First-principles data

r2SCAN meta-GGA predicts that ScMgAg4 (C2/m) has a real part of the dielectric constant at a wavelength of 633 nm of -4.3 and a dielectric loss factor ε″ at 633 nm wavelength of 13.